DFT results

cesium tetrachlorozincate (Cs₂ZnCl₄) (Pnma) by r2SCAN+rVV10 -> bulk modulus K 16 GPa
Mg₃Pd₃Zn₂ (Immm) by r²SCAN -> ωp 5.95 eV, root mean square (RMS) electron velocity on the Fermi surface 9.14 ×10⁵ m/s, ρλ 13.3 ×10⁻¹⁶ Ω m², ωp,min 4.70 eV, maximum plasma frequency 6.89 eV, ρλ product along the best axis 10.2 ×10⁻¹⁶ Ω m²
La₂BiNF (I4̄m2) by r²SCAN -> position of the reflectivity dip 600 nm, reflectivity at the dip wavelength 15 %
Y₂Sc₃S₄ (P3̄m1) by r²SCAN -> electric field gradient Vzz at Y -0.85 ×10²¹ V/m², EFG asymmetry parameter η at the Y site 0.00
Y₃Ag₄Ga₄ (Immm) by r²SCAN -> mean atoms-in-molecules (AIM) charge on Y 1.67 e, mean atoms-in-molecules (AIM) charge on Ag -0.71 e, mean atoms-in-molecules (AIM) charge on Ga -0.54 e
ferroelectric orthorhombic hafnia, Sr–Zr defect pair (Sr_Hf–Zr_Hf) by HSE (remark: the host may rearrange around Sr_Hf–Zr_Hf(+1)) -> trap level Et − Ev (+1/0) 0.68 eV, trap depth Ec − Et (+1/0) 5.40 eV
CaCe₂I₆ (C2/m) by r2SCAN+rVV10 -> E_hull 14 meV/atom, cohesive energy of the solid 3.82 eV atom⁻¹, calculated density 4.94 g/cm³
Sn2Pb2S2TeSe (Pm), +2.4% uniaxial strain along [100], other dimensions held by evGW0@r2SCAN -> calculated direct band gap 1.489 eV